the CdSe/HgₓMg₁₋ₓSe (x = 0.375) heterojunction on a (001) GaSb substrate was studied in HSE06+SOC, where its CBO (second layer relative to the first layer) equals 0.157 eV, its VBO (first layer relative to the second layer) equals 0.112 eV, its computed bandgap of the first layer equals 1.388 eV and its computed bandgap of the second layer equals 1.657 eV.

Within r2SCAN, a (001) slab of yavapaiite-type BaZr(PO₄)₂ (top layer half a layer of Ba, then O) is found to have a surface energy σ of 0.70 J/m^2.

Within HSE06+SOC, n-type carriers in Ag₂CdO₄ in I4₁/a, #88 is found to have a thermopower at room temperature for a doping level of 1e+18 cm⁻³ of -571 μV/K, a thermopower at room temperature for a doping level of 1e+19 cm⁻³ of -373 μV/K, a thermopower at room temperature for a doping level of 1e+20 cm⁻³ of -184 μV/K and a thermopower at room temperature for a doping level of 1e+21 cm⁻³ of -52 μV/K.

Within r2SCAN, Li₂PbMnCl₆ in P1̄, #2 (parallel spins) is found to have a magnetic moment of 0.50 μB/atom.

N-type carriers in Hg₄TeSeS₂ in I4̄2m, #121 was studied in r²SCAN+SOC (remark: The undoped crystal's own electrons and holes change the coefficient by 10 μV/K or more up to 10¹⁸ per cm³ at 300 K, up to 10¹⁹ at 600 K and up to 10¹⁹ at 900 K, and the second set's often at heavier doping and lower temperature too. Those values hang on the gap, and on giving electrons and holes the same relaxation time. r2SCAN usually makes a gap too narrow), where its thermopower at 600 K for a doping level of 1e+18 cm⁻³ equals -54 μV/K, its thermopower at 600 K for a doping level of 1e+19 cm⁻³ equals -81 μV/K and its thermopower at 600 K for a doping level of 1e+20 cm⁻³ equals -47 μV/K.

Within HSE06, Cs2ZrI5Br in I4mm is found to have a computed E_gap of 2.59 eV.

Ca₂Ni₃AlSi₄ in P4̄m2, #115 was studied in r2SCAN, where its C_abs/V of a small sphere in water (400–700 nm) equals 21 μm²/μm³ and its C_abs/V of a small sphere in water (700–1350 nm) equals 7.3 μm²/μm³.

BaSr2CrO5 in I4/mcm was studied in r²SCAN+U, where its root-mean-square displacement of oxygen along the c axis at 298 K equals 0.111 Å and its √⟨u_⊥c²⟩ of O at 298 K equals 0.111 Å.

RbLiCdO₂ in C2/m, #12 was studied in r²SCAN+D3(BJ)-ATM, where its computed E_gap equals 1.73 eV.

Within r²SCAN+rVV10 with HSE06 band edges, Zn at the In position in diindium tritelluride (In₂Te₃) in I4₁md, #109 (growth conditions giving the lowest defect formation energy) (remark: further charges may be stable) is found to have a charge-state +1 formation energy (EF at the VB maximum) of 1.34 eV, a charge-state 0 formation energy (EF at the VB maximum) of 1.04 eV and a charge-state -1 formation energy (EF at the VB maximum) of 1.45 eV.

Within TM, a 2D sheet of vanadyl dibromide (VOBr₂) in Immm, #71 (2L) is found to have a surface electron affinity (EA) of 6.12 eV.

Within r2SCAN, Na₂AlH₅ in P4/mmm, #123 (ε_biax = +1.2% in the (110) plane) is found to have a computed Eg (direct) of 2.710 eV.

MnNi3Zn4 in Immm was studied in r2SCAN, where its average volume per atom equals 12.2 Å³/atom.

La4Pt3Te in Cmcm was studied in r²SCAN+rVV10, where its magnetic moment equals 0.00 μB/atom.

Within r²SCAN+U, BiMn2SnO6 in P1 is found to have a hull distance of 84 meV atom⁻¹, a mass per unit volume of 7.03 g/cm3 and a formation energy with SOC of -1.736 eV atom⁻¹.

Within r²SCAN+U, SrZnCo(PO₄)₂ in P1̄, #2 is found to have a computed Eg (direct) of 3.57 eV and a computed energy gap including spin-orbit interaction of 3.55 eV.

MgNiF₆ in R3̄m, #166 was studied in r²SCAN+U+rVV10, where its mean Bader charge on magnesium atoms equals 1.80 e, its mean Bader charge on nickel atoms equals 1.84 e and its mean Bader charge on fluorine atoms equals -0.61 e.

Within r²SCAN+SOC, Tl₂MnCl₄ in P2₁/m, #11 is found to have a magnetocrystalline anisotropy energy per unit volume of 0.014 MJ/m³ and an E_MAE of 0.017 meV per magnetic atom.

ordered Cd₀.₅Zn₀.₅O in P4̄m2, #115 was studied in r2SCAN, where its Vzz(O) equals -1.97 ×10²¹ V/m², its EFG asymmetry (O) equals 0.31, its absolute value of eQV_zz/h at the oxygen nucleus equals 1.22 MHz and its highest nuclear quadrupole resonance frequency of oxygen equals 0.360 MHz.

TiCu₂P₂ in P6₃/mmc, #194 was studied in HSE06, where its size of the largest magnetic moment inside any titanium atomic sphere equals 0.26 μB.

HgZnSeS in R3m, #160 was studied in HSE06+SOC, where its intrinsic electrical conductivity in the a direction divided by the relaxation time at 900 K equals 0.0035 ×10¹⁸ per Ω m s and its intrinsic electrical conductivity in the c direction divided by the relaxation time at 900 K equals 0.0035 ×10¹⁸ per Ω m s.

Within AMSET (on r²SCAN's bands), IrAsTe in P213 is found to have an electron mobility (μe) of the cell's absorber of 96.8 cm2/V·s and a hole mobility μp in the solar cell of 316.3 cm2/V·s.

Ti₄TaN₄ in I4/m, #87 was studied in PBEsol, where its ΔEf equals -1.70 eV atom⁻¹.

Within r2SCAN, Sr₂Ir₄AlSi₃ in P4̄m2, #115 is found to have a Sr 4d contribution to N(EF) in states per eV per Sr atom of 0.33, an Ir 5d contribution to N(EF) in states per eV per Ir atom of 0.32, an Al 3p contribution to N(EF) in states per eV per Al atom of 0.33 and a Si 3p contribution to N(EF) in states per eV per Si atom of 0.28.

A Si monovacancy next to B at the C position in 4H-silicon carbide was studied in r2SCAN (remark: B_C–v_Si(-2) can rearrange into a lower defect; B_C–v_Si can rearrange into a lower defect; v_Si can rearrange into a lower defect), where its pair binding energy for (B_C-V_Si) (q = -2) from B_C (q = -1) + V_Si (q = -1) (positive = bound) equals 0.25 eV.

TaSbO4 in Pnna was studied in r2SCAN, where its ΔEf equals -2.42 eV atom⁻¹.

Within r2SCAN, Pd₈Bi in I4/mmm, #139 is found to have an interband part of Im ε(ω) at a photon energy of 3 eV of 10 and an interband part of Im ε(ω) at a photon energy of 5 eV of 5.2.

AlRu₂O₆ in P321, #150 was studied in r2SCAN, where its average volume per atom equals 9.8 Å³/atom.

Within HSE06, NaBiCu₂F₈ in I422, #97 is found to have a size of the largest magnetic moment inside any copper atomic sphere of 0.81 μB.

NiVAsO₆ in P3̄1c, #163 was studied in r²SCAN+U, where its θCW equals -25 K.

Hole transport in Sr₃Y₂O₆ in I4/mmm, #139 was studied in r²SCAN+SOC, where its thermopower at 600 K for a doping level of 1e+18 cm⁻³ equals 664 μV/K, its thermopower at 600 K for a doping level of 1e+19 cm⁻³ equals 467 μV/K, its thermopower at 600 K for a doping level of 1e+20 cm⁻³ equals 273 μV/K and its thermopower at 600 K for a doping level of 1e+21 cm⁻³ equals 133 μV/K.

Within r²SCAN+rVV10, C₁₁H₁₆O₅ in P1̄, #2 is found to have a mean Bader charge on carbon atoms of 0.40 e, a mean Bader charge on hydrogen atoms of 0.11 e and a mean Bader charge on oxygen atoms of -1.24 e.